Calculated properties

monoclinic calcium copper fluoride CaCuF5 (C2/c)
functional: r2SCAN shifted to the HSE06 gap
long-wavelength refractive index: 1.61
ion-clamped dielectric constant: 2.60
n at 589 nm: 1.66
optical birefringence (λ → ∞): 0.109
Δn at 589 nm: 0.153
Abbe's number: 15

CaLa3Ir2 (Ibam)
functional: r2SCAN meta-GGA
G: 12.6 GPa
tensile modulus: 35.4 GPa
Poisson's ratio ν: 0.40
density: 7.76 g/cm³
bulk modulus B: 61.7 GPa
Ranganathan–Ostoja-Starzewski anisotropy index: 8.9